Crystal  Space group  System  Functional  Remark  Result
Ba4Bi4Ge  P4_2/nmc  -  r2SCAN+rVV10  -  mean Bader charge (Ba) 1.28 e; mean Bader charge (Ge) -0.27 e; mean Bader charge (Bi) -1.22 e
WB4 (tungsten tetraboride)  P6_3/mmc  (0001) facet, terminated by B over B and W  DFT (r2SCAN)  -  surface energy 4.3 J/m2
NaCuRe2O8  C2/m  -  r2SCAN shifted to the HSE06 gap  -  refractive index at 589 nm (at 12° from c) 1.95; refractive index at 589 nm (at 15° from a) 2.56; refractive index at 589 nm (along b) 2.92
O5Sn4  I4/m  -  MACE-MPA-0 (machine-learned potential)  -  volume 17 Å³/atom
Al2AsGa2N3  P3m1  ε_biax = +3% in the (0001) plane, all other strains zero  DFT (r2SCAN)  -  lowest optical phonon at the zone centre (negative if imaginary) 72.16 cm⁻¹
BaAu2SiS4  I222  electrons  HSE06 + SOC  -  Seebeck coefficient at 300 K (doping 1e+18 per cm³) -357 μV/K; Seebeck coefficient at 300 K (doping 1e+19 per cm³) -170 μV/K; Seebeck coefficient at 300 K (doping 1e+20 per cm³) -49 μV/K
Na2Mo2O7  C2/m  (010) surface  DFT (r2SCAN)  -  surface energy 0.3 J/m2
Cr2O8PaSr  I-4m2  -  r2SCAN+U  -  net spin moment (with spin-orbit coupling) 1.00 μB per formula unit
β-AlIn0.25Ga0.75O3/β-Al1.5In0.25Ga0.25O3 heterojunction on β-Al1.25Ga0.75O3(001)  -  -  a dielectric-dependent hybrid + SOC  this method failed a lab check: barrier for holes  hole barrier from the first layer into the second 0.142 eV
Tl2MgCoF6  Fm-3m  -  r2SCAN+U  -  mean spins with what they induce (Co) 3 μB
CoGa2TeO6  C2/c  -  r2SCAN+U  -  electron mass (at 20° from c) 1.2 m_e; electron mass (at 20° from the normal to the bc plane) 2.7 m_e; electron mass (along b) 8.3 m_e
film of NiAl on ZnO(0001)  -  -  r2SCAN with HSE06 band edges  this method failed its lab check  electron barrier -0.53 eV; hole barrier 3.03 eV